- orthorhombic cesium lead chloride in Pnma: r2SCAN+rVV10 formation energy relative to the convex hull 10 meV/atom, cohesive energy of the solid 3.39 eV/atom, volumetric mass density 4.29 g/cm^3, heat of formation with spin-orbit effects included -1.766 eV/atom; vs measured: density = 4.24 g/cm³ (orthorhombic, 298 K)
- Lu<sub>2</sub>CAt<sub>2</sub> in P-3m1, for T = 600 K: r2SCAN+rVV10 phonon frequency below which 50% of the heat is carried for a grain size of 100 nm 50 cm-1, phonon frequency below which 90% of the heat is carried for a grain size of 100 nm 111 cm-1
- Ca<sub>2</sub>MgP<sub>2</sub> (calcium magnesium phosphide) in Cmc2<sub>1</sub>, for T = 300 K: DFT-r2SCAN phonon frequency below which 50% of the heat is carried 64 cm-1, phonon frequency below which 90% of the heat is carried 189 cm-1
- β-silicon nitride, complex of Si-site P and Si on the N site: DFT-HSE06 (remark: P_Si–Si_N(-1) can rearrange into a lower defect; P_Si–Si_N can rearrange into a lower defect) complex binding energy (isolated defects minus complex) for E<sub>F</sub> = E<sub>v</sub> + E<sub>g</sub>/2 2.48 eV
- CrMo<sub>2</sub>S<sub>4</sub> (chromium molybdenum sulfide) in C2/c: DFT-r2SCAN 3d-projected electron count per Cr site in the occupied bands 4.8, chromium 3d band centre (filled states only, Fermi level at zero) -2.64 eV, 4d-projected electron count per Mo site in the occupied bands 5.2, molybdenum 4d band centre (filled states only, Fermi level at zero) -3.52 eV, 3p-projected electron count per S site in the occupied bands 4.5, sulfur 3p band centre (filled states only, Fermi level at zero) -4.83 eV
- BaCaSnO<sub>4</sub> (barium calcium tin oxide) in Cmc2<sub>1</sub>, at the lattice parameters of BaSrSnO<sub>4</sub>: GAM calculated band gap 2.20 eV
- kermesite (antimony oxysulfide), hole transport: HSE06 + spin-orbit coupling 900 K Seebeck coefficient when doped to 1e+18 carriers per cubic centimeter 675 μV K⁻¹, 900 K Seebeck coefficient when doped to 1e+19 carriers per cubic centimeter 476 μV K⁻¹, 900 K Seebeck coefficient when doped to 1e+20 carriers per cubic centimeter 280 μV K⁻¹, 900 K Seebeck coefficient when doped to 1e+21 carriers per cubic centimeter 101 μV K⁻¹
- intermetallic ScZr<sub>2</sub>Ru<sub>4</sub>Al in R-3m: DFT-r2SCAN scandium electric field gradient (V<sub>zz</sub>) 0.59 ×10²¹ V/m², Sc-site field-gradient asymmetry parameter 0.00, magnitude of C<sub>Q</sub>(Sc) 3.12 MHz, highest NQR transition frequency for Sc 0.668 MHz, zirconium electric field gradient (V<sub>zz</sub>) 0.50 ×10²¹ V/m², Zr-site field-gradient asymmetry parameter 0.00
- CsCuZrBr<sub>6</sub> (cesium copper zirconium bromide) in C2: r2SCAN+rVV10 shifted to the HSE06 gap zero-frequency electronic refractive index 1.91, electronic part of the relative permittivity (ε<sub>el</sub>) 3.65, RI at 589 nm 2.01, birefringence in the long-wavelength limit 0.090, Δn at 589 nm 0.156, reciprocal dispersive power 10
- TiCoRuGe in F-43m: DFT-r2SCAN L* 75, CIELAB a* (+ red, − green) -4, colour coordinate b* -7, C* value in CIELAB color space 8
- FeCo2Pd3 in Cmmm: DFT-r2SCAN net magnetization 1.38 μB per atom
- CsK(OH)I in P2<sub>1</sub>/m: r2SCAN+rVV10 average Bader volume per Cs atom 40.1 Å3, average Bader volume per K atom 21.4 Å3, average Bader volume per O atom 20.9 Å3, average Bader volume per H atom 4.1 Å3, average Bader volume per I atom 58.1 Å3